YCu2Zn5 (Immm) by r2SCAN -> second-order elastic constant C11 104 GPa, second-order elastic constant C12 82.8 GPa, second-order elastic constant C13 80.7 GPa, second-order elastic constant C22 149 GPa, second-order elastic constant C23 70.3 GPa, second-order elastic constant C33 139 GPa
K2ZnGe2O6 (#20) by r2SCAN -> second-order elastic constant C44 18.3 GPa, second-order elastic constant C55 33.9 GPa, second-order elastic constant C66 17.4 GPa